According to PBEsol, delafossite CuInO₂ has a lowest zone-center optical phonon frequency (negative if imaginary) of 125.0 cm-1, a mean linear thermal expansivity at 300 K of 4.394 ×10⁻⁶ K⁻¹, a linear thermal expansion coefficient perpendicular to the c axis at 300 K of 5.342 ×10⁻⁶ K⁻¹, a linear thermal expansivity along c at 300 K of 2.497 ×10⁻⁶ K⁻¹, a macroscopic Grüneisen parameter at 300 K of 0.678 and a CP(T = 300 K) of 80.92 J/(mol K).

At the PBEsol level, wurtzite MgO shows a lowest zone-center optical phonon frequency (negative if imaginary) of 192.1 cm-1, a macroscopic Grüneisen parameter at 300 K of 0.500, a CP(T = 300 K) of 36.56 J/(mol K) and an entropy at 298.15 K of 30.24 J/(mol K). Measurements on MgO (Fm-3m) find a heat capacity of 37.4 J/(mol K) (273 to 373 K, mean over range). Measurements on MgO (periclase) find a standard entropy of 6.44 cal/(mol K) (298 K, macrocrystalline). Measurements on MgO (phase not stated) find a Grüneisen parameter of 1.54 (thermal Grüneisen parameter).